Computed values

YRuSi2 [P21/m] by r2SCAN → unit cell volume 141.1 Å³, number of formula units Z 2, volume per atom 17.64 Å³
monoclinic GaGe [#8] by PET-MAD-S 1.6 (machine-learned potential) → cell volume (Z = 4) 166.9 Å³, volume per atom 20.86 Å³